DFT results

- Mn2La2Br [P6_3/mmc]: DFT-r2SCAN net moment 0.00 μB/formula unit
- Co3ZnTe4O12 [P-1]: DFT-HSE06 (remark: not the ground state) magnetic moment 9.0 μB per formula unit
- sodium ozonide [Imm2]: DFT-HSE06 net magnetic moment 0.00 μB per formula unit
- AsSBr [P21/c]: r2SCAN+D4 net magnetic moment per f.u. 0.00 Bohr magnetons